Sr3Al2In4 in C2/m; r2SCAN meta-GGA; volume 29.2 Å³ per atom
Cs5AsP4S12 in P42/m; r2SCAN+rVV10 shifted to the HSE06 gap; refractive index at 589 nm (across c) 2.34; refractive index at 589 nm (along c) 2.24
AgCoF3 in C2/m; r2SCAN+U; mean field temperature 52 K; Curie Weiss temperature -56 K; magnon bandwidth 9.3 meV; fastest magnon speed 5.2 km/s
TaNbMo2 in Pmmm; HSE06 hybrid DFT; density of states within about 0.2 eV of the Fermi level 0.616 states/eV per atom; mean Fermi velocity 7.213 10⁵ m/s
BiNi9TeS8 in P4/mmm; r2SCAN meta-GGA; elastic constant (C11) 184 GPa; elastic constant (C12) 66.5 GPa; elastic constant (C13) 57.1 GPa; elastic constant (C33) 137 GPa; elastic constant (C44) 51.7 GPa; elastic constant (C66) 42.1 GPa
GdVxTi1−xO3 (x = 0.25) in Pnma, disordered solid solution; HSE06 hybrid DFT; computed band gap 1.18 eV
HfZrP2S2 in Imm2; r2SCAN meta-GGA; states at the Fermi level 0.16 per eV per atom
Ag6GaSn in P4/mmm; r2SCAN meta-GGA; permittivity at 633 nm (ε1) -19; permittivity at 633 nm (ε2) 5.4
K2SrZnBi2 in Pmc2_1; r2SCAN+rVV10; absorption of a small sphere in water (400 to 700 nm) 11 μm²/μm³; absorption of a small sphere in water (700 to 1350 nm) 1.9 μm²/μm³
Ag2BeSnS4 in I-42m; r2SCAN meta-GGA; gap slope with pressure 22.4 meV/GPa; computed gap slope with log volume -1.49 eV; computed least direct gap slope with log volume -1.49 eV; hydrostatic bulk modulus 66.2 GPa
GaAlSe3 in Cmc2_1; r2SCAN+rVV10; mean Bader basin volume (Ga) 14.2 Å³; mean Bader basin volume (Al) 5.8 Å³; mean Bader basin volume (Se) 31.5 Å³
Rb3UCl6 in P21/c; r2SCAN+U; electron effective mass 0.88 electron masses